With r2SCAN+rVV10, we obtain for the Sc₅Si₃(0001)/tantalum dioxide (100) interface a work of separation of 2.06 J m⁻², a d_min (film–substrate) of 1.90 Å and a contact potential across the interface of -1.98 eV.
Calculations on Fm-3m Ba2MgWO6(100) on C2/m Al2O3(100) with r2SCAN+rVV10 yield a work of separation of 1.92 J m⁻², a d_min (film–substrate) of 1.96 Å and an interfacial dipole shift of -0.86 eV.
Calculations on the AgLaOS(001)/tungsten diselenide (0001) interface with r2SCAN+rVV10 yield a work of separation of 0.715 J m⁻², a d_min (film–substrate) of 2.55 Å and an interfacial dipole shift of 0.0766 eV.
Calculations on P63mc InN(10-10) on P63/mmc YCuO2(10-10) with r2SCAN+rVV10 yield a work of separation of 1.31 J m⁻², a d_min (film–substrate) of 2.40 Å and an interfacial dipole shift of -0.193 eV.
Measurements on Cu on MgO find a work of adhesion of 0.63 J/m² (liquid metal containing dissolved oxygen). Calculations on a copper(001) coating on magnesium oxide (001) (rock salt type) with r2SCAN+rVV10 (remark: this method failed a lab check: a work of adhesion's change between two substrates) yield a work of separation of 0.76 J m⁻², a W_ad (capped at 2γ_metal) of 0.76 J m⁻² and a Young's contact angle of 128 degrees.
With r2SCAN+rVV10, we obtain for the neodymium monoselenide (100)/Mg₂NF(001) interface (remark: this method failed a lab check: work of separation) a work of separation of 1.30 J m⁻².
With r2SCAN+rVV10, we obtain for Fm-3m ZrO2(111) on R-3 YI3(0001) a work of separation of 0.318 J m⁻², a d_min (film–substrate) of 3.15 Å and an interfacial dipole shift of 0.430 eV.
With r2SCAN+rVV10, we obtain for the magnesium bromide (0001)/MgAl₂C₂(0001) interface a work of separation of 0.235 J m⁻², a d_min (film–substrate) of 3.47 Å and an interfacial dipole shift of -0.253 eV.
With r2SCAN+rVV10, we obtain for the hafnium diboride (10-11)/AuSn₄(010) interface a work of separation of 1.88 J m⁻², a d_min (film–substrate) of 2.34 Å and a contact potential across the interface of 0.05 eV.
Calculations on P63/mmc Sr(10-11) on Cmcm SrSn(010) with r2SCAN+rVV10 yield a work of separation of 0.571 J m⁻², a d_min (film–substrate) of 3.44 Å and a contact potential across the interface of 0.437 eV.
Calculations on the tantalum carbide (100)/cadmium(10-10) interface with r2SCAN+rVV10 yield a work of separation of 1.19 J m⁻², a d_min (film–substrate) of 2.45 Å and a contact potential across the interface of -0.39 eV.
Calculations on the cobalt distannide (101)/ZnPtF₆(01-12) interface with r2SCAN+rVV10 (remark: this method failed a lab check: work of separation) yield a work of separation of 0.55 J m⁻².